First-principles data

compound  space group  functional  result
LiCo3B2  P6/mmm  r²SCAN  volume of the unit cell (Z = 1) 59.94 Å³
AlBe₅  F4̄3m  r²SCAN  unit cell volume (Z = 4) 221.8 Å³
WS₂ (tungsten disulfide)  P6₃/mmc  optB88-vdW  conventional cell volume (Z = 2) 110.7 Å³
Cd₇HgSe₈  P3m1  r²SCAN  cell volume V 464.5 Å³; number of formula units Z 1; volume per atom 29.03 Å³
In4Te2Se3  P-3m1  rev-vdW-DF2  cell volume V (Z = 1) 247.5 Å³; volume per atom 27.50 Å³
Mg₂O₃Zn  P3̄m1  PET-OMat-S+D3(BJ) (machine-learned potential)  unit cell volume (6 atoms) 57.29 Å³
CuO (cupric oxide)  Cccm  r2SCAN+U  volume of the unit cell (24 atoms) 235.4 Å³
MgSiF₆ (magnesium hexafluorosilicate)  P3̄1c  r²SCAN  unit cell volume 169.9 Å³; number of atoms in the cell 16; volume per atom 10.62 Å³
B19 PtTi  -  r²SCAN  cell volume V 61.80 Å³; number of atoms in the cell 4
C₄NbTa₂Ti  P4/mmm  r²SCAN  unit cell volume (Z = 1) 87.40 Å³
Heusler Co₂FeGa  -  PET-OMATPES (a learned potential that was trained on r2SCAN), at its own relaxed structure and not DFT's  volume of the conventional unit cell (Z = 4) 182.1 Å³
Ge₂MoSi₂Ti  Amm2  PBEsol  cell volume 172.2 Å³; number of atoms in the cell 12
CNZr₂  P1̄  SevenNet-0 (machine-learned potential)  conventional cell volume (Z = 2) 102.0 Å³
TiNi3Al2  P-3m1  PBEsol  unit cell volume 72.90 Å³; number of atoms in the cell 6; volume per atom 12.15 Å³
CMgTi₃  Pm3̄m  PBEsol  unit cell volume (5 atoms) 75.02 Å³
MoO₃ (molybdenum trioxide)  Pm  r2SCAN+rVV10  volume of the conventional unit cell 256.6 Å³; number of formula units Z 5
Ge₁₁Sn  P3m1  PBEsol  cell volume V (Z = 1) 298.6 Å³
MnCrSnCl6  Cc  r2SCAN+U+rVV10  unit cell volume 895.3 Å³; number of formula units Z 4; volume per atom 24.87 Å³
Al₁₂Ta  Im3̄  PBEsol  unit-cell volume 441.2 Å³; number of atoms in the cell 26
AlCo₂Ga  P4/mmm  PBEsol  volume of the conventional unit cell (4 atoms) 45.37 Å³; volume per atom 11.34 Å³
Ba₂GaO₆Sb  Fm3̄m  r²SCAN  volume of the conventional unit cell 523.6 Å³; number of formula units Z 4
Bi₃Sb₂Se₂  P1̄  PET-MAD-S 1.6 (machine-learned potential)  volume of the unit cell (7 atoms) 227.4 Å³; volume per atom 32.49 Å³
AlAs₆In₆Sb  R3m  GAM  unit cell volume (hexagonal axes) 1301 Å³; number of atoms in the cell 42
Gd₂S₄Zn  P2₁  PBE  cell volume 308.8 Å³; number of atoms in the cell 14